| Compound | Space group | Functional | Result |
|---|---|---|---|
| C2H13B11KNO | C2/m | r²SCAN+rVV10 | quadrupole coupling size (O) 8.16 MHz; highest NQR line (O) 2.36 MHz; field gradient Vzz (N) -7.32 ×10²¹ V/m²; field gradient's asymmetry (N) 0.56; quadrupole coupling size (N) 3.62 MHz; highest NQR line (N) 3.22 MHz |
| intermetallic Sc4HfTaCo6 | I4/mmm, tetragonal | AM05 | density of states within about 0.4 eV of the Fermi level 0.789 states/eV per atom; spin polarisation near the Fermi level 6.03 %; largest spin moment on one atom 0.588 μB |
| intermetallic Sr4IrBi | C2/c, monoclinic | DFT-r2SCAN | volume 36.6 Å³ per atom |
| intermetallic Ca4Pd | Ibam, orthorhombic | DFT-r2SCAN | interband ε2 (0.5 eV) 97; interband ε2 (0.75 eV) 49; interband ε2 (1 eV) 24; interband ε2 (1.25 eV) 13; interband ε2 (1.5 eV) 7.9; interband ε2 (2 eV) 3.3 |